Computed values

Calculations on trigonal V$_{6}$O [P$\bar{3}$1m] with DFT-PBEsol yield a volume of 12 Å³ per atom.

With r²SCAN+rVV10 with HSE06 band edges, we obtain for a vacancy on the Sr sublattice (V$_{Sr}$) in orthorhombic Sr$_{3}$TeS$_{2}$ [Immm] (site 4i at 0 0 0.32) (remark: further charges may be stable) a unpaired electrons (charge +2) of 0.00, a unpaired electrons (charge -1) of 1 and a unpaired electrons (charge -2) of 0.00.

With r²SCAN+DMFT at 600 K with a fixed double counting, we obtain for orthorhombic CoB [Pnma] (double counting: fixed, bands: r2scan, kelvin: 600) a magnetic ions' share of the states at the poorer edge of the gap by DMFT, taken as 0 if there is no gap or a wide band sets it of 0.00 %.

With DFT-r2SCAN, we obtain for orthorhombic CaAuZn$_{2}$Ga [Imm2] an interband ε2 (0.5 eV) of 67, an interband ε2 (0.75 eV) of 27, an interband ε2 (1 eV) of 26, an interband ε2 (1.25 eV) of 26, an interband ε2 (1.5 eV) of 23 and an interband ε2 (2 eV) of 15.